* NiCuAl2 (R3m): DFT (PBEsol) cell volume V (hexagonal axes, Z = 3) 152.3 Å³